Computed values

| compound | space group | case | theory | remark | result | lab value |
|---|---|---|---|---|---|---|
| In$_2$O$_3$(110) (bixbyite type)–TiAl(101) interface | - | - | r²SCAN+rVV10 with HSE06 band edges | the interface didn't stay intact | electron barrier -0.55 eV | - |
| amorphous Hf62Al22Si8Zr8 oxide | - | - | r²SCAN+rVV10 | a learned potential made the glass; this method failed its lab check; its conductivities tend to be low | Allen-Feldman thermal conductivity (600 K) 0.958 W/(m K) | - |
| Sr$_2$Pt$_4$In$_3$ | Cmce | - | r2SCAN meta-GGA | - | formation energy -0.81 eV/atom | - |
| BaAg$_2$Si$_2$ | I4/mmm | +1% (110) biaxial strain | PET-OMat-S (machine-learned potential) | - | energy relative to the unstrained cell 1.485 meV/atom; mean in-plane stress, positive in tension 1.040 GPa | - |
| rock-salt TaC | Fm-3m | - | DFT-LDA | - | formation energy -0.69 eV/atom | formation enthalpy = -34 kcal/mol (298 K) |
| Rh$_2$PdZn$_4$ | I4/mmm | - | r2SCAN meta-GGA | - | interband ε2 (0.5 eV) 28; interband ε2 (0.75 eV) 28; interband ε2 (1 eV) 30; interband ε2 (1.25 eV) 28; interband ε2 (1.5 eV) 27; interband ε2 (2 eV) 20 | - |
| HfZrTiAl | I$\bar{4}$m2 | - | r2SCAN meta-GGA | - | quadrupole coupling size (Zr) 16.2 MHz; highest NQR line (Zr) 4.85 MHz; field gradient Vzz (Ti) 0.73 ×10²¹ V/m²; field gradient's asymmetry (Ti) 0.16; quadrupole coupling size (Ti) 4.37 MHz; highest NQR line (Ti) 0.933 MHz | - |
| ScMo$_5$ | C2/m | at p = 12 GPa | MACE-MPA-0 (machine-learned potential) | - | volume 15.7 Å³/atom | - |
| NiAl5Si2P8 | I-4m2 | - | DFT (PBEsol) | - | shear modulus 37 GPa; Young's modulus 99 GPa | - |
| HfMoC2 | P63/mmc | - | WC | - | density of states within about 0.2 eV of the Fermi level 0.032 states/eV per atom | - |
| In$_2$Se$_3$ | Imm2 | arsenic-for-selenium substitution, 4d site at (0, 0.35, 0.21), at the chemical potential limit giving the lowest defect formation energy | r²SCAN+rVV10 with HSE06 band edges | - | formation energy with Fermi level at valence band top (charge 0) 1.13 eV; formation energy with Fermi level at valence band top (charge -1) 1.23 eV | - |
| MoP | Pnma | - | r2SCAN meta-GGA | - | density 7.25 g/cm³; cohesive energy 5.11 eV/atom; states at Fermi level 0.468 per eV per atom | MoP (P-6m2): density = 7.2 g/cm³ (X-ray) |